Calculations on ZnF2·4H2O (Pca21, No. 29) with r2SCAN+rVV10 yield an electron density-of-states effective mass of 0.50 mₑ, a CB effective density of states at 300 K of 8.9e+18 cm^-3, an energy separation between the two lowest conduction bands of 0.92 eV, a m_h* of 7.1 mₑ, a hole density-of-states effective mass of 11 mₑ and an effective valence band density of states (300 K) of 8.7e+20 cm^-3.

Calculations on the interface of Zn0.8125Mg0.1875O with ZnO (substrate: ZnO(0001)) with HSE06+SOC (remark: this method failed a lab check: barrier for holes) yield an E_v(Zn0.8125Mg0.1875O) - E_v(ZnO) of -0.117 eV.

Calculations on Cu3Au-type Ni3Sn (+1.5% biaxial strain in the (001) plane) with PBEsol yield a minimum optical phonon frequency ω_min at the Γ point (imaginary modes negative) of 136.8 1/cm.

With r2SCAN, we obtain for RbCOF3 (rubidium trifluoromethoxide) (P21/c, No. 14) an effective mass of electrons at an angle of 3° to the normal of the ab plane of 0.56 mₑ, a conduction-band effective mass along b of 0.57 mₑ and an electron effective mass along a direction 3° from [100] of 0.60 mₑ.